Calculated properties

At the GGA-PBEsol level, LiPtCaSr (Cm) shows a volume of the conventional unit cell (24 atoms) of 699.5 Å³ and a volume per atom of 29.15 Å³.
At the r2SCAN+rVV10 level, Ga2SiTe5 (Imm2) shows a volume of the conventional unit cell of 500.2 Å³ and a number of formula units Z of 2.
According to GGA-PBE, β-cristobalite silica (Fd-3m) has a volume of the conventional unit cell of 411.9 Å³ and a number of formula units Z of 8.
According to MACE-MPA-0+D3(BJ) (machine-learned potential), LaSrPSe (R3m) has a volume of the conventional unit cell (hexagonal axes) of 343.6 Å³, a number of formula units Z of 3 and a volume per atom of 28.64 Å³.